Calculated properties

formula & space group & functional & result \\
\hline
W2N & P63/mmc & DFT-r2SCAN & rms displacement along one axis at 0 K (W) 0.025 Å; rms displacement along one axis at 0 K (N) 0.049 Å \\
K$_4$MoO$_{12}$U$_3$ & No. 139 & r2SCAN+U & rms displacement along one axis at 0 K (K) 0.060 Å; rms displacement along one axis at 0 K (U) 0.024 Å; rms displacement along one axis at 0 K (Mo) 0.032 Å; rms displacement along one axis at 0 K (O) 0.067 Å \\
Sc5As4Te & Immm & DFT-r2SCAN & rms displacement along one axis at 0 K (Sc) 0.047 Å; rms displacement along one axis at 0 K (As) 0.039 Å; rms displacement along one axis at 0 K (Te) 0.035 Å \\
Ni$_3$S$_8$Ta$_2$ & No. 55 & DFT-r2SCAN & rms displacement along one axis at 0 K (Ni) 0.041 Å; rms displacement along one axis at 0 K (Ta) 0.029 Å; rms displacement along one axis at 0 K (S) 0.047 Å \\
ordered CuGa$_{0.5}$Al$_{0.5}$Te$_2$ & No. 121 & r2SCAN+rVV10 & rms displacement along one axis at 0 K (Cu) 0.051 Å; rms displacement along one axis at 0 K (Ga) 0.045 Å; rms displacement along one axis at 0 K (Al) 0.054 Å; rms displacement along one axis at 0 K (Te) 0.039 Å \\
Ba$_3$Fe$_2$O$_5$Te & No. 123 & DFT-r2SCAN & rms displacement along one axis at 0 K (Ba) 0.036 Å; rms displacement along one axis at 0 K (Fe) 0.041 Å; rms displacement along one axis at 0 K (O) 0.061 Å; rms displacement along one axis at 0 K (Te) 0.039 Å \\
AsCaLaTe & No. 160 & r2SCAN+rVV10 & rms displacement along one axis at 0 K (Ca) 0.053 Å; rms displacement along one axis at 0 K (La) 0.036 Å; rms displacement along one axis at 0 K (As) 0.043 Å; rms displacement along one axis at 0 K (Te) 0.039 Å \\
Al$_2$MgSe$_4$ & No. 166 & r2SCAN+rVV10 & rms displacement along one axis at 0 K (Mg) 0.061 Å; rms displacement along one axis at 0 K (Al) 0.053 Å; rms displacement along one axis at 0 K (Se) 0.044 Å \\
Cl$_9$Rb$_3$Ru$_2$ & No. 194 & r2SCAN+rVV10 & rms displacement along one axis at 0 K (Rb) 0.056 Å; rms displacement along one axis at 0 K (Ru) 0.038 Å; rms displacement along one axis at 0 K (Cl) 0.060 Å \\
I$_5$KPb$_2$ & No. 140 & r2SCAN+rVV10 & rms displacement along one axis at 0 K (K) 0.078 Å; rms displacement along one axis at 0 K (Pb) 0.047 Å; rms displacement along one axis at 0 K (I) 0.049 Å \\
Al$_2$Cl$_8$Mg & No. 15 & r2SCAN+rVV10 & rms displacement along one axis at 0 K (Mg) 0.065 Å; rms displacement along one axis at 0 K (Al) 0.059 Å; rms displacement along one axis at 0 K (Cl) 0.066 Å \\
O$_6$TeY$_2$ & No. 19 & DFT-r2SCAN & rms displacement along one axis at 0 K (Y) 0.035 Å; rms displacement along one axis at 0 K (Te) 0.028 Å; rms displacement along one axis at 0 K (O) 0.056 Å \\